zinc diacetate dihydrate (C2/c) | r2SCAN+rVV10 | electric field gradient (EFG) V_zz at zinc nuclei 3.79 ×10²¹ V/m² | Zn-site field-gradient asymmetry parameter 0.09 | size of the Zn NMR quadrupolar coupling C_Q 11.2 MHz | Zn NQR frequency ν_NQR (highest line) 3.35 MHz
YRbTe4 (P4/nbm) | r2SCAN+rVV10 | electric field gradient (EFG) V_zz at rubidium nuclei -1.72 ×10²¹ V/m² | Rb-site field-gradient asymmetry parameter 0.00 | size of the Rb NMR quadrupolar coupling C_Q 5.55 MHz | Rb NQR frequency ν_NQR (highest line) 2.77 MHz | electric field gradient (EFG) V_zz at yttrium nuclei 1.93 ×10²¹ V/m² | Y-site field-gradient asymmetry parameter 0.00
Ti2Ba2CsF11 (I-4m2) | r2SCAN+U | electric field gradient (EFG) V_zz at cesium nuclei -8.99 ×10²¹ V/m² | Cs-site field-gradient asymmetry parameter 0.00 | size of the Cs NMR quadrupolar coupling C_Q 0.746 MHz | Cs NQR frequency ν_NQR (highest line) 0.160 MHz | electric field gradient (EFG) V_zz at titanium nuclei 8.91 ×10²¹ V/m² | Ti-site field-gradient asymmetry parameter 0.28
In3Cu2NiZrSc2 (Amm2) | r2SCAN | electric field gradient (EFG) V_zz at copper nuclei 2.29 ×10²¹ V/m² | Cu-site field-gradient asymmetry parameter 0.59 | size of the Cu NMR quadrupolar coupling C_Q 12.2 MHz | Cu NQR frequency ν_NQR (highest line) 6.43 MHz
ZrCuSrS3 (Cmcm) | r2SCAN | electric field gradient (EFG) V_zz at strontium nuclei 1.82 ×10²¹ V/m² | Sr-site field-gradient asymmetry parameter 0.55 | size of the Sr NMR quadrupolar coupling C_Q 13.4 MHz | Sr NQR frequency ν_NQR (highest line) 2.18 MHz | electric field gradient (EFG) V_zz at copper nuclei -0.78 ×10²¹ V/m² | Cu-site field-gradient asymmetry parameter 0.34
Rb2MgPa2Te6 (C2/m) | r2SCAN+rVV10 | electric field gradient (EFG) V_zz at rubidium nuclei -3.31 ×10²¹ V/m² | Rb-site field-gradient asymmetry parameter 0.06 | size of the Rb NMR quadrupolar coupling C_Q 10.7 MHz | Rb NQR frequency ν_NQR (highest line) 5.35 MHz | electric field gradient (EFG) V_zz at magnesium nuclei -0.102 ×10²¹ V/m² | Mg-site field-gradient asymmetry parameter 0.56
Tl2MgC2O6 (R-3) | r2SCAN+rVV10 | electric field gradient (EFG) V_zz at thallium nuclei -9.02 ×10²¹ V/m² | Tl-site field-gradient asymmetry parameter 0.00 | electric field gradient (EFG) V_zz at magnesium nuclei 0.175 ×10²¹ V/m² | Mg-site field-gradient asymmetry parameter 0.00 | size of the Mg NMR quadrupolar coupling C_Q 0.842 MHz | Mg NQR frequency ν_NQR (highest line) 0.253 MHz
TlNaCs2As2 (Ibam) | r2SCAN+rVV10 | electric field gradient (EFG) V_zz at cesium nuclei -4.12 ×10²¹ V/m² | Cs-site field-gradient asymmetry parameter 0.23 | size of the Cs NMR quadrupolar coupling C_Q 0.342 MHz | Cs NQR frequency ν_NQR (highest line) 0.073 MHz | electric field gradient (EFG) V_zz at sodium nuclei 0.80 ×10²¹ V/m² | Na-site field-gradient asymmetry parameter 0.20
LiNa5Cl6 (C2/m) | r2SCAN | electric field gradient (EFG) V_zz at lithium nuclei -0.013 ×10²¹ V/m² | Li-site field-gradient asymmetry parameter 0.28 | size of the Li NMR quadrupolar coupling C_Q 0.012 MHz | Li NQR frequency ν_NQR (highest line) 0.006 MHz
KCoSnO4 (P2/m) | r2SCAN+U | electric field gradient (EFG) V_zz at potassium nuclei -5.08 ×10²¹ V/m² | K-site field-gradient asymmetry parameter 0.43 | size of the K NMR quadrupolar coupling C_Q 7.41 MHz | K NQR frequency ν_NQR (highest line) 3.82 MHz | electric field gradient (EFG) V_zz at cobalt nuclei 2.78 ×10²¹ V/m² | Co-site field-gradient asymmetry parameter 0.99
RhCeSr2O6 (P2_1/c) | r2SCAN | electric field gradient (EFG) V_zz at strontium nuclei -3.95 ×10²¹ V/m² | Sr-site field-gradient asymmetry parameter 0.55 | size of the Sr NMR quadrupolar coupling C_Q 29.2 MHz | Sr NQR frequency ν_NQR (highest line) 4.74 MHz | electric field gradient (EFG) V_zz at rhodium nuclei -16.2 ×10²¹ V/m² | Rh-site field-gradient asymmetry parameter 0.11
AgK2GeBr6 (P2_1/c) | r2SCAN+rVV10 | electric field gradient (EFG) V_zz at germanium nuclei 0.49 ×10²¹ V/m² | Ge-site field-gradient asymmetry parameter 0.65 | size of the Ge NMR quadrupolar coupling C_Q 2.32 MHz | Ge NQR frequency ν_NQR (highest line) 0.373 MHz
americium(III) oxychloride (P4/nmm) | r2SCAN | electric field gradient (EFG) V_zz at oxygen nuclei -1.31 ×10²¹ V/m² | O-site field-gradient asymmetry parameter 0.00 | size of the O NMR quadrupolar coupling C_Q 0.813 MHz | O NQR frequency ν_NQR (highest line) 0.244 MHz | electric field gradient (EFG) V_zz at chlorine nuclei -1.03 ×10²¹ V/m² | Cl-site field-gradient asymmetry parameter 0.00
Pb4Zn2Si3O11(SO4) (P21) | r2SCAN | electric field gradient (EFG) V_zz at sulfur nuclei -1.39 ×10²¹ V/m² | S-site field-gradient asymmetry parameter 0.45 | size of the S NMR quadrupolar coupling C_Q 2.33 MHz | S NQR frequency ν_NQR (highest line) 1.20 MHz
AlAg3Ca (P6_3/mmc) | r2SCAN | electric field gradient (EFG) V_zz at aluminum nuclei 0.30 ×10²¹ V/m² | Al-site field-gradient asymmetry parameter 0.00 | size of the Al NMR quadrupolar coupling C_Q 1.07 MHz | Al NQR frequency ν_NQR (highest line) 0.322 MHz
Cu3CaO4 (Cmmm) | r2SCAN+U | electric field gradient (EFG) V_zz at calcium nuclei -0.82 ×10²¹ V/m² | Ca-site field-gradient asymmetry parameter 0.07 | size of the Ca NMR quadrupolar coupling C_Q 0.809 MHz | Ca NQR frequency ν_NQR (highest line) 0.173 MHz | electric field gradient (EFG) V_zz at oxygen nuclei 7.59 ×10²¹ V/m² | O-site field-gradient asymmetry parameter 0.90